Calculated properties

Formula  Space group  Functional  Result
C₁₆H₁₅NO₃  P-1  r²SCAN+rVV10  unit cell volume 580.3 Å³; number of atoms in the cell 70
PaSiSe  Pnma  r2SCAN  unit cell volume (12 atoms) 268.4 Å³
RbAu2Br7  P-1  r²SCAN+rVV10  unit cell volume 662.4 Å³; number of formula units Z 2; volume per atom 33.12 Å³
CsTl₂NbTe₄  I-42m  r2SCAN  unit cell volume (Z = 2) 651.3 Å³
Ti₂PtCu  I4/mmm  r2SCAN  unit cell volume 118.2 Å³; number of atoms in the cell 8; volume per atom 14.78 Å³
LaGaO₃ (lanthanum gallium oxide)  Imma  vdW-DF-cx  unit cell volume (Z = 4) 238.3 Å³; volume per atom 11.91 Å³
SnPtS₂Se₂  C2/m  PBE+D3(BJ)  unit cell volume 253.9 Å³; number of formula units Z 2
MgCr2O4  Cmcm  r²SCAN0  unit cell volume (Z = 4) 257.6 Å³; volume per atom 9.200 Å³
Y₄Zn₂Al  R-3m  HSE06  unit cell volume (hexagonal axes) 537.5 Å³; number of atoms in the cell 21
InAlTe2IBr  P3m1  r²SCAN+rVV10  unit cell volume 215.3 Å³; number of formula units Z 1
FeSi-type ruthenium monosilicide  -  MACE-MPA-0 (machine-learned potential)  unit cell volume 105.3 Å³; number of atoms in the cell 8; volume per atom 13.16 Å³
Cu₃AgP₄Se₄  Pm  PBEsol  unit cell volume 237.0 Å³; number of atoms in the cell 12; volume per atom 19.75 Å³
Ge6S2SeTe3  C2/m  r2SCAN  unit cell volume (24 atoms) 561.5 Å³; volume per atom 23.39 Å³
SrAgTeF  P4/nmm  r2SCAN  unit cell volume 182.0 Å³; number of formula units Z 2; volume per atom 22.75 Å³
LuOCl (lutetium oxide chloride)  P4/nmm  PBE  unit cell volume (Z = 2) 118.1 Å³
Si2GeP4  P21/m  r2SCAN  unit cell volume 309.2 Å³; number of formula units Z 2; volume per atom 22.09 Å³
Mg₄Pd₂PtAu  R-3m  r2SCAN  unit cell volume (hexagonal axes, 24 atoms) 385.4 Å³
CdZn  Pm-3m  TM  unit cell volume (2 atoms) 34.89 Å³
PbGa₂O₄  Ama2  MACE-MPA-0 (machine-learned potential)  unit cell volume (Z = 4) 445.1 Å³
Mg₂Cd₂SeTe₃  Fmm2  r2SCAN  unit cell volume 1043 Å³; number of atoms in the cell 32
SrPbZr₂O₆  P4/mmm  PBE  unit cell volume 145.9 Å³; number of formula units Z 1
Rb2ZrClI4Br  I4mm  HSE06  unit cell volume (18 atoms) 753.6 Å³
elemental bismuth-I  -  PBE  unit cell volume (hexagonal axes, 6 atoms) 220.9 Å³; volume per atom 36.81 Å³
Y₂Ni₃Ga  R-3m  r2SCAN  unit cell volume (hexagonal axes, 18 atoms) 288.9 Å³; volume per atom 16.05 Å³
BaSrZr₂O₆  P4/mmm  PBEsol  unit cell volume (10 atoms) 144.1 Å³
Be₃B₁₄  P1  r²SCANh  unit cell volume (17 atoms) 121.4 Å³
BaZrS3  P63/mmc  PBEsol  unit cell volume 249.2 Å³; number of atoms in the cell 10
GeTe₃  P4/mmm  PBEsol  unit cell volume (Z = 1) 115.8 Å³
Rb4NbO4  C2/m  r²SCAN+rVV10  unit cell volume 401.8 Å³; number of formula units Z 2
CaSeO₄ (calcium selenate)  Cmce  r2SCAN  unit cell volume (Z = 8) 661.9 Å³
NbOCl₂Br  C2/m  rVV10  unit cell volume (20 atoms) 478.8 Å³
Cu2NiAlS4  C2  r2SCAN  unit cell volume 570.6 Å³; number of atoms in the cell 32